{"compound": "Ta2RhCo", "space_group": "Pmmm", "method": "DFT (PBEsol)", "volume of the unit cell [Å³]": 58.24, "number of atoms in the cell": 4}